DFT results

Ba2AuIn3Al4 (P-4m2) / DFT-r2SCAN / volume-normalised absorption cross-section of a small spherical particle in water over 400–700 nm 13 μm²/μm³ / volume-normalised absorption cross-section of a small spherical particle in water over 700–1350 nm 6.0 μm²/μm³
Mg5Pt6Ga (Immm) / DFT-r2SCAN / volume-normalised absorption cross-section of a small spherical particle in water over 400–700 nm 19 μm²/μm³ / volume-normalised absorption cross-section of a small spherical particle in water over 700–1350 nm 5.1 μm²/μm³
BaSrRuO4 (I4mm) / DFT-r2SCAN / volume-normalised absorption cross-section of a small spherical particle in water over 400–700 nm 6.9 μm²/μm³ / volume-normalised absorption cross-section of a small spherical particle in water over 700–1350 nm 12 μm²/μm³
VZnAl<sub>2</sub> (I-4m2, no. 119) / DFT-r2SCAN / volume-normalised absorption cross-section of a small spherical particle in water over 400–700 nm 9.8 μm²/μm³ / volume-normalised absorption cross-section of a small spherical particle in water over 700–1350 nm 5.4 μm²/μm³
HfInBi<sub>2</sub> (R-3m, no. 166) / r2SCAN+rVV10 / volume-normalised absorption cross-section of a small spherical particle in water over 400–700 nm 10 μm²/μm³ / volume-normalised absorption cross-section of a small spherical particle in water over 700–1350 nm 3.6 μm²/μm³
Zr<sub>3</sub>Pd<sub>3</sub>ZnIn<sub>2</sub> (Amm2, no. 38) / DFT-r2SCAN / volume-normalised absorption cross-section of a small spherical particle in water over 400–700 nm 14 μm²/μm³ / volume-normalised absorption cross-section of a small spherical particle in water over 700–1350 nm 3.9 μm²/μm³
Ni4Al3Si (P4/mmm) / DFT-r2SCAN / volume-normalised absorption cross-section of a small spherical particle in water over 400–700 nm 18 μm²/μm³ / volume-normalised absorption cross-section of a small spherical particle in water over 700–1350 nm 10 μm²/μm³
BaNiZn<sub>2</sub> (Cmcm, no. 63) / DFT-r2SCAN / volume-normalised absorption cross-section of a small spherical particle in water over 400–700 nm 24 μm²/μm³ / volume-normalised absorption cross-section of a small spherical particle in water over 700–1350 nm 6.2 μm²/μm³
BaAg<sub>8</sub>Zn<sub>4</sub> (I4/mmm, no. 139) / DFT-r2SCAN / volume-normalised absorption cross-section of a small spherical particle in water over 400–700 nm 23 μm²/μm³ / volume-normalised absorption cross-section of a small spherical particle in water over 700–1350 nm 2.7 μm²/μm³
La<sub>2</sub>PdPt (P2<sub>1</sub>/m, no. 11) / DFT-r2SCAN / volume-normalised absorption cross-section of a small spherical particle in water over 400–700 nm 17 μm²/μm³ / volume-normalised absorption cross-section of a small spherical particle in water over 700–1350 nm 8.7 μm²/μm³
YMgInAl (Pmmm, no. 47) / DFT-r2SCAN / volume-normalised absorption cross-section of a small spherical particle in water over 400–700 nm 13 μm²/μm³ / volume-normalised absorption cross-section of a small spherical particle in water over 700–1350 nm 5.1 μm²/μm³
La3Ru2B2N3 (I4/mmm) / DFT-r2SCAN / volume-normalised absorption cross-section of a small spherical particle in water over 400–700 nm 23 μm²/μm³ / volume-normalised absorption cross-section of a small spherical particle in water over 700–1350 nm 7.0 μm²/μm³
Nb<sub>2</sub>Rh<sub>2</sub>In (P4/mbm, no. 127) / DFT-r2SCAN / volume-normalised absorption cross-section of a small spherical particle in water over 400–700 nm 10 μm²/μm³ / volume-normalised absorption cross-section of a small spherical particle in water over 700–1350 nm 3.4 μm²/μm³
AuBi (P6<sub>3</sub>/mmc, no. 194) / r2SCAN+rVV10 / volume-normalised absorption cross-section of a small spherical particle in water over 400–700 nm 17 μm²/μm³ / volume-normalised absorption cross-section of a small spherical particle in water over 700–1350 nm 3.1 μm²/μm³
Mg<sub>5</sub>Ag<sub>5</sub>Ga<sub>2</sub> (C2/m, no. 12) / DFT-r2SCAN / volume-normalised absorption cross-section of a small spherical particle in water over 400–700 nm 10 μm²/μm³ / volume-normalised absorption cross-section of a small spherical particle in water over 700–1350 nm 2.8 μm²/μm³
C1 Rh3 Tm1 (Pm-3m, no. 221) / DFT-r2SCAN / volume-normalised absorption cross-section of a small spherical particle in water over 400–700 nm 11 μm²/μm³ / volume-normalised absorption cross-section of a small spherical particle in water over 700–1350 nm 3.7 μm²/μm³